First-principles data

At the r²SCAN+U level, CoCrO2(OH)2 in Fdd2 shows a theoretical density of 4.98 g cm⁻³ and an energy relative to competing phases of 24 meV atom⁻¹.
According to GGA-PBEsol, TiRuAgGa in No. 119 has a frequency of the lowest Γ-point optical mode (negative values denote imaginary frequencies) of 103.7 cm⁻¹.
According to r²SCAN, α-CaAlF5 in C2/c has a net magnetic moment μ of 0.00 Bohr magnetons per atom.
According to r²SCAN, LaMg3N3 in No. 194 has a formation energy of -1.02 eV/atom.